Computed values

[r2SCAN] Sc3CuGa2 (P-3m1): mean Sc Bader volume = 11.9 Å3, mean Cu Bader volume = 21.7 Å3, mean Ga Bader volume = 25.7 Å3